When HfCr<sub>2</sub> (#227) is calculated with r2SCAN+rVV10, the formation enthalpy is 0.08 eV atom⁻¹.
We ran DFT-r2SCAN on Ir<sub>3</sub>Au (#123) and found that its formation enthalpy is 0.20 eV atom⁻¹.